DFT results

Within DFT-r2SCAN, Nb6VGa [Pm-3] is found to have a magnetisation μ_0M of 0.097 T and a spin polarisation P(E_F) of -27 %.
La6C2NF3 [C2/m, No. 12] was studied in DFT-r2SCAN, where its stiffness matrix element C11 equals 157 GPa, its stiffness matrix element C12 equals 54.1 GPa, its stiffness matrix element C13 equals 60.2 GPa, its stiffness matrix element C22 equals 155 GPa, its stiffness matrix element C23 equals 58.9 GPa and its stiffness matrix element C33 equals 102 GPa.
Within PBEsol+DMFT at 600 K with U = 10.1 eV, paramagnetic, Sr3Fe2O5 [Immm, No. 71] (u: 10.1, double counting: following, kelvin: 600) is found to have an E_g (DMFT, paramagnetic) of 2.0 eV, a largest long-lived local moment along one axis in paramagnetic DMFT of 3.80 Bohr magnetons and a largest equal-time local moment along one axis in DMFT of 3.88 Bohr magnetons.
A (001)-oriented surface of MgZnSi2As4 [I-4, No. 82] (a half layer of As termination above MgSi, from the bulk band edges) was studied in DFT-r2SCAN, where its surface ionization potential equals 5.45 eV.